Computed values

## Sc5SnTe5 in C2/m, monoclinic
r2SCAN+rVV10 results
Sc 3d electron count per atom (filled states): 1.8
EF-referenced center of mass of the occupied Sc 3d partial DOS: -2.82 eV
Sn 5s electron count per atom (filled states): 1.5
EF-referenced center of mass of the occupied Sn 5s partial DOS: -7.75 eV
Sn 5p electron count per atom (filled states): 3.4
EF-referenced center of mass of the occupied Sn 5p partial DOS: -2.08 eV

## Ba2MnSe3 in Pnma, orthorhombic, at 300 K
r2SCAN+rVV10 results
lattice thermal conductivity (κl) along [100]: 1.6 W/m-K
b-direction phonon thermal conductivity kph: 2.6 W/m-K
κ_lat (c axis): 1.4 W/m-K